DFT results

With PBE+U, we obtain for FeNiTi2O6 (R3, No. 146) a total magnetic moment per formula unit of 0.00 μB. With r²SCAN, we obtain for CaSb4O8 (P-1) a total magnetic moment per formula unit of 0.00 μB. With r²SCAN+rVV10, we obtain for CuSeS3 (P212121, No. 19) a total magnetic moment per formula unit of 0.00 μB. Calculations on TiNbCo16 (C2/m, No. 12) with mBEEF (remark: doubtful; another spin order may be lower) yield a total magnetic moment per formula unit of 23.87 μB. With r²SCAN, we obtain for CaLaH4F (R3m, No. 160) a total magnetic moment per formula unit of 0.00 μB. Calculations on Sr2HfRuO6 (C2/m) with LDA (remark: another spin order may be lower) yield a total magnetic moment per formula unit of 1.91 μB. With r²SCAN+U, we obtain for Li2NiW2O8 (P-1) a total magnetic moment per formula unit of 0.00 μB. Calculations on CrNi9Ge2 (P4/mmm) with r²SCAN yield a total magnetic moment per formula unit of 1.90 μB. Calculations on V7Al (Cmmm, No. 65) with r²SCAN yield a total magnetic moment per formula unit of 0.82 μB. Calculations on BaSe2O5 (P21/c, No. 14) with HSE yield a total magnetic moment per formula unit of 0.00 μB. Calculations on BaVAs2O8 (C2/m) with vdW-DF2 (remark: other calculations of this phase find no net moment) yield a total magnetic moment per formula unit of 1.00 μB. With LDA, we obtain for Co4Ga3Sn (R-3m, No. 166) (remark: other calculations of this phase find no net moment) a total magnetic moment per formula unit of 1.40 μB. With r²SCAN+rVV10, we obtain for B2S3 (P-6c2, No. 188) a total magnetic moment per formula unit of 0.00 μB. With r²SCAN+U, we obtain for Rb3K3PuI8 (R-3m, No. 166) a total magnetic moment per formula unit of 6.0 μB. With r²SCAN, we obtain for SrTh3Al8 (Pmmn) a total magnetic moment per formula unit of 0.00 μB. With r²SCAN, we obtain for TbNi3CuIn (R3m) (remark: 4f moments left out) a total magnetic moment per formula unit of 0.00 μB. Calculations on P4S6 (P21/m, No. 11) with r²SCAN+D4 yield a total magnetic moment per formula unit of 0.00 μB. Calculations on Sr2Ge (Pnma, No. 62) with vdW-DF-cx yield a total magnetic moment per formula unit of 0.00 μB. Calculations on MnO(OH) (P1, No. 1) with r²SCAN+U+rVV10 (remark: the magnetic order is undecided) yield a total magnetic moment per formula unit of 4.0 μB. With HSE, we obtain for MgBr2 (P42/mnm, No. 136) a total magnetic moment per formula unit of 0.00 μB. Calculations on Pd20In4B3 (P-3m1, No. 164) with r²SCAN yield a total magnetic moment per formula unit of 0.00 μB. Calculations on CoPtNi6 (P-6m2, No. 187) with LDA yield a total magnetic moment per formula unit of 5.62 μB. With r²SCAN, we obtain for K3Sc4S8 (R-3m) a total magnetic moment per formula unit of 0.00 μB. Calculations on BaY2WTe6 (P21/m, No. 11) with r²SCAN+rVV10 yield a total magnetic moment per formula unit of 0.00 μB.